InAcO3 in P63cm, No. 185
functional: r2SCAN meta-GGA
density: 7.71 g/cm³
energy above competing phases: 75 meV/atom
cohesive energy: 5.60 eV/atom

SnMnBi2O6 in R3, No. 146
functional: r²SCAN + SOC
magnetic anisotropy constant: 0.029 MJ/m³
magnetic anisotropy energy: 0.025 meV per magnetic atom

Pb2MgSbBi in Cmc21, No. 36
functional: MACE-MPA-0 (machine-learned potential)
volume: 33 Å³/atom

GaAgBa2 in R3m, No. 160
functional: r²SCAN+rVV10
field gradient Vzz (Ag): 15.5 ×10²¹ V/m²
field gradient's asymmetry (Ag): 0.00

Co3V2B2 in Cmmm, No. 65
functional: r2SCAN meta-GGA
quadrupole coupling size (B): 0.042 MHz
highest NQR line (B): 0.021 MHz

Ti4S6SeTe in P3m1, No. 156
functional: vdW-DF-cx
density of states within about 0.4 eV of the Fermi level: 0.371 states/eV per atom

BaTi6O13 in P-1, at 300 K
functional: r2SCAN meta-GGA
frequency below which heat is carried in 100 nm grains (50%): 62 cm-1
frequency below which heat is carried in 100 nm grains (90%): 267 cm-1

Ag7Cu2 in I4/mmm, No. 139
functional: r2SCAN meta-GGA
mean Bader basin volume (Cu): 12.5 Å³
mean Bader basin volume (Ag): 17.0 Å³

ZnCd2S3 in Imm2, No. 44
functional: r2SCAN meta-GGA
binding energy of a hydrogen-like donor: 30.4 meV
orbital radius of a hydrogen-like donor: 26.1 Å
static permittivity that screens a point charge: 9.0

ordered ZnSe0.8S0.2 in R3m, No. 160
functional: r2SCAN meta-GGA
remark: signs depend on the cell's orientation
second-harmonic coefficient (d33): -23.4 pm/V
second-harmonic coefficient (d22): 16.0 pm/V
second-harmonic coefficient (d31): 11.0 pm/V

AlMgSr in Pnma, No. 62
functional: r2SCAN meta-GGA
wavelength (dip in reflectance): 490 nm
reflectance (dip in reflectance): 55 %

elpasolite PuNaCs2Cl6
functional: r²SCAN+U
site moments (Pu): 4.70 μB

orthorhombic SiP2 in Pbam, No. 55, negative charge carriers (e⁻)
functional: HSE06 + SOC
highest power factor over relaxation time (300 K): 28 ×10¹⁰ W/(m K² s)
highest power factor over relaxation time (600 K): 66 ×10¹⁰ W/(m K² s)
highest power factor over relaxation time (900 K): 96 ×10¹⁰ W/(m K² s)

AgPd in P4/nmm, 4 + 4 superlattice
functional: r2SCAN meta-GGA
density of states within about 0.4 eV of the Fermi level: 0.851 states/eV per atom

Pd4NiFe in C2/m, No. 12
functional: r²SCAN + SOC
orbital moments (spins along b, Ni): 0.055 μB

RbAsCl3F in P1
functional: AM05
calculated band gap: 3.4 eV

Pd5Rh2La4 in P2/m, No. 10
functional: r2SCAN meta-GGA
mean Bader charge (La): 1.48 e
mean Bader charge (Rh): -1.00 e
mean Bader charge (Pd): -0.79 e

Ca2AgGa7 in P-4m2
functional: r2SCAN meta-GGA
nearest neighbours (Ga–Ga): 2.46 Å
nearest neighbours (Ag–Ga): 2.61 Å
nearest neighbours (Ca–Ga): 3.24 Å

Al7Te10 in R32, No. 155
functional: r²SCAN+rVV10 and r²SCAN
largest longitudinal e: 0.05 C/m²
largest longitudinal d: 1.5 pC/N
largest shear d: 3.1 pC/N
size of hydrostatic d: 0.0 pC/N
largest longitudinal g: 19.1 mV m/N
largest thickness coupling k2: 0.1 %

Al3Ir2NiZr2Hf in Amm2, No. 38
functional: r2SCAN meta-GGA
reflectance (450 nm): 52 %
reflectance (550 nm): 55 %
reflectance (633 nm): 53 %
reflectance (650 nm): 53 %

Be2CdSe3 in Fdd2, No. 43
functional: r2SCAN meta-GGA
largest longitudinal e: 0.06 C/m²
largest longitudinal d: 0.7 pC/N
largest shear d: 1.4 pC/N
size of hydrostatic d: 0.0 pC/N
largest longitudinal g: 8.3 mV m/N
largest thickness coupling k2: 0.0 %

Ga2Pt7Ba3 in C2/m, No. 12, (100) surface plane, 4.6 Å thick film
functional: SOGGA
remark: doubtful: it includes the strain energy of another functional's geometry
surface energy: 1.2 J/m2

melt-quenched amorphous 40.8HfO2·19.7Al2O3·27.6SiO2·11.8Y2O3
functional: r²SCAN+rVV10
remark: a learned potential made the glass
harmonic heat capacity (100 K): 0.162 J/(g K)
harmonic heat capacity (150 K): 0.249 J/(g K)
harmonic heat capacity (200 K): 0.321 J/(g K)
harmonic heat capacity (250 K): 0.378 J/(g K)
harmonic heat capacity (300 K): 0.422 J/(g K)
harmonic heat capacity (400 K): 0.482 J/(g K)

VOHF in P212121, No. 19
functional: r²SCAN+U
nearest neighbours (O–H): 0.97 Å
nearest neighbours (H–F): 1.80 Å
nearest neighbours (V–O): 2.12 Å

PdRb2C2 in P-3m1, No. 164, (21-30) surface plane, Rb-terminated, with PdC2 beneath
functional: r2SCAN meta-GGA
surface energy: 0.3 J/m2

BaO3 in Aea2
functional: r2SCAN meta-GGA
elastic constant (C44): 11.4 GPa
elastic constant (C55): 19.6 GPa
elastic constant (C66): 23.0 GPa

W2SSe2Te in P3m1, -0.8% biaxial strain in the (0001) plane
functional: evGW0@r²SCAN
calculated smallest direct gap: 1.582 eV

C2H6Mg in P21/c, No. 14, in the unit cell of C2H6Zn
functional: rVV10
remark: doubtful
hole mass (harmonic mean over directions): 1.903 m_e

AlSb/In0.6875Al0.3125As interface, strained to In0.6875Al0.3125As (001)
functional: HSE06 + SOC
electron barrier from the first layer into the second: -0.763 eV
hole barrier from the first layer into the second: 0.542 eV
calculated first layer's gap: 1.202 eV
calculated second layer's gap: 0.980 eV

CuSr in R-3m, No. 166
functional: rSCAN
formation energy: -0.1 eV/atom

Si(110)/Cu2GeS3(010) heterojunction
functional: r²SCAN+rVV10 with HSE06 band edges
valence offset (film less substrate): 0.249 eV
conduction offset (film less substrate): 0.135 eV

La3PbI3 in I4132, No. 214
functional: r2SCAN meta-GGA
formation energy: -1.4 eV/atom